DFT results

Q: What does HSEsol give for intermetallic In4LaY (F-43m, no. 216)?
A: The mean density of states in a window of roughly ±0.2 eV centred on E_F is 0.391 states/eV per atom.

Task: estimate the HSE06 + spin-orbit coupling result for Zn0.875Mg0.125S0.9375Te0.0625/AlP, (110) orientation, at the in-plane lattice constant of AlP.
Answer: hole barrier from Zn0.875Mg0.125S0.9375Te0.0625 into AlP -0.380 eV, calculated band gap of Zn0.875Mg0.125S0.9375Te0.0625 2.902 eV and calculated band gap of AlP 2.250 eV

Task: estimate the r2SCAN+D4 result for MoBr2Cl2 (P2/c, no. 13) (remark: the magnetic order is undecided).
Answer: magnetization M 0.40 μ_B/atom

Q: What does r2SCAN+rVV10 give for amorphous Te0.52As0.3Ge0.18 (remark: a learned potential made the glass; this method failed its lab check; its conductivities tend to be low)?
A: The Allen-Feldman thermal conductivity at 300 K is 0.128 W/(m·K) and the thermal diffusivity (300 K) is 0.104 mm²/s.

Q: What does r2SCAN meta-GGA give for intermetallic YMgPd4Ga2 (P4/mmm, no. 123)?
A: The V/N is 16.4 Å³/atom.

Task: estimate the r2SCAN + spin-orbit coupling result for holes in the valence band of laurionite-type Ba(OH)Cl.
Answer: S at carrier concentration 1e+18 cm⁻³ and T = 300 K 737 μV K⁻¹, S at carrier concentration 1e+19 cm⁻³ and T = 300 K 539 μV K⁻¹, S at carrier concentration 1e+20 cm⁻³ and T = 300 K 342 μV K⁻¹ and S at carrier concentration 1e+21 cm⁻³ and T = 300 K 155 μV K⁻¹

Q: What does r2SCAN+rVV10 give for Tl3UBr2Cl6 (C2/m, no. 12)?
A: The magnetic polarization J is 0.029 T.

Q: What does r2SCAN+rVV10 give for a (100) slab of strontium bismuth nitride (Sr3BiN) (Pm-3m, no. 221) (half a plane of Sr2N termination above SrBi)?
A: The vertical relaxation of surface nitrogen (negative towards the centre of the slab) is -0.16 Å.

Q: What does DFT-LDA give for rock-salt InSe (Fm-3m) (+1% uniaxial strain along [001]) (remark: without LO-TO splitting)?
A: The ω_max(Γ) is 110 1/cm.
Experimentally, unstrained InSe (γ (3R), R3m) has a highest zone-centre phonon of 225 cm⁻¹ (single crystal, A1 nonpolar mode, Raman scattering).

Q: What does RPBE give for trigonal Te (remark: it relaxed far from the starting structure)?
A: The unit-cell edge length a is 6.556 Å and the c-axis length is 5.763 Å.
Experimentally, it has a = 4.45, c = 5.93 Å (298 K).

Task: estimate the r2SCAN+rVV10 result for CdTe(100) covered by Si2CN4(100).
Answer: work of separation (WoS) 0.43 J m⁻², shortest interfacial contact distance 2.21 Å and interfacial dipole energy 0.45 eV

Task: estimate the r2SCAN meta-GGA result for BaSrIn (I4mm).
Answer: Drude plasma energy ħΩ_p 3.19 eV, root mean square (RMS) electron velocity on the Fermi surface 5.46 ×10⁵ m/s, figure of merit ρ_0λ 28.5 ×10⁻¹⁶ Ω m², min. plasma freq. 2.48 eV, maximum Drude plasma frequency 3.49 eV and ρ_0λ along the best axis 24.5 ×10⁻¹⁶ Ω m²

Task: estimate the r2SCAN meta-GGA result for LaYZr2O7 (Imma) (remark: has imaginary modes).
Answer: minimum phonon frequency (negative if imaginary) -72 1/cm and ω_max 773 1/cm

Q: What does vdW-DF-C09 give for iridium rhodium germanide (IrRhGe2) (Pmc21, no. 26) (1:1 superlattice)?
A: The mean density of states in a window of roughly ±0.4 eV centred on E_F is 0.492 states/eV per atom.

Task: estimate the r2SCAN+U result for copper nickel oxide (CuNi9O10) (P-1, no. 2).
Answer: shear modulus μ 91 GPa and modulus of elasticity 239 GPa

Task: estimate the r2SCAN meta-GGA result for ZrRhAu2 (P4/nmm).
Answer: density of electronic states at ε_F 0.54 per eV per atom

Q: What does r2SCAN meta-GGA give for intermetallic FeCu2Al4 (R3m, no. 160)?
A: The formation energy is -0.19 eV atom⁻¹.

Q: What does r2SCAN meta-GGA give for Zr8ON10 (R-3m, no. 166)?
A: The D_calc is 6.31 g cm⁻³, the decomposition energy (negative if stable) is 74 meV per atom and the cohesive energy per atom is 6.95 eV atom⁻¹.

Task: estimate the HSE06 hybrid DFT result for Zn vacancy in CuZn3InS5 (P1) (site 1a at 0.99 0.4 0.79) (remark: further charges may be stable).
Answer: E(0/-) - E_VBM 0.27 eV, E_CBM - E(0/-) 1.91 eV, E(-/2-) - E_VBM 0.68 eV and E_CBM - E(-/2-) 1.50 eV

Task: estimate the r2SCAN+rVV10 result for a (010) slab of (C3AsN3F8)3(C3AsN3IF7) (P1, no. 1).
Answer: surface energy per unit area 0.12 J m⁻²

Task: estimate the r2SCAN with HSE06's shift result for amorphous Hf0.59La0.36Mg0.05O1.77 (remark: a learned potential made the glass).
Answer: calculated Tauc gap 5.512 eV and real part of the refractive index at 633 nm 2.052

Q: What does r2SCAN meta-GGA give for cesium gold iodide (Cs8Au5I) (I-4, no. 82)?
A: The V/N is 46.8 Å³/atom.

Task: estimate the r2SCAN+rVV10 result for Cd4Te3Se (Pmm2).
Answer: formation energy -0.56 eV atom⁻¹

Task: estimate the r2SCAN+rVV10 result for C14H14Cl2CoN4 (P21).
Answer: magnetic polarization J 0.097 T

Task: estimate the r2SCAN meta-GGA result for intermetallic Sc2Ni2In (P4/mbm, no. 127).
Answer: Sc 3d partial density of states at the Fermi level per eV per Sc atom 0.53, Ni 3d partial density of states at the Fermi level per eV per Ni atom 0.30, In 5s partial density of states at the Fermi level per eV per In atom 0.026 and In 5p partial density of states at the Fermi level per eV per In atom 0.50

Q: What does r2SCAN + spin-orbit coupling give for thallium copper zirconium sulfide (TlCuZrS3) (Cmcm, no. 63) (remark: The undoped crystal's own electrons and holes change the coefficient by 10 μV/K or more up to 10¹⁹ per cm³ at 900 K, and the second set's often at heavier doping and lower temperature too. Those values hang on the gap, and on giving electrons and holes the same relaxation time. r2SCAN usually makes a gap too narrow)?
A: The thermoelectric power of the undoped crystal at 600 K with density-of-states scattering is 230 μV K⁻¹ and the thermoelectric power of the undoped crystal at 900 K with density-of-states scattering is 169 μV K⁻¹.

Task: estimate the r2SCAN+rVV10 result for barium strontium aluminum arsenide (BaSr2Al2As4) (C2/m, no. 12).
Answer: hull distance 112 meV per atom, cohesive energy per atom 3.94 eV atom⁻¹ and D_calc 4.22 g cm⁻³

Task: estimate the r2SCAN meta-GGA result for barium silver copper oxide (Ba4AgCuO6) (Cmcm, no. 63).
Answer: bulk modulus B 82 GPa

Task: estimate the HSE06 hybrid DFT result for gallium bismuth sulfide (GaBiS2) (P2/c, no. 13).
Answer: V/N 22.5 Å³/atom

Q: What does AM05 give for D022 TaPt3?
A: The calculated band gap is 0.00 eV.

Q: What does r2SCAN meta-GGA give for intermetallic Ca5CuZn4 (P4/mmm, no. 123)?
A: The stiffness matrix element C11 is 58.3 GPa, the stiffness matrix element C12 is 27.7 GPa, the stiffness matrix element C13 is 26.7 GPa, the stiffness matrix element C33 is 57.6 GPa, the stiffness matrix element C44 is 27.0 GPa and the stiffness matrix element C66 is 29.8 GPa.

Task: estimate the r2SCAN+rVV10 result for C11H12N2O4S (P-1).
Answer: valence-band separation E_v1 − E_v2 0.19 eV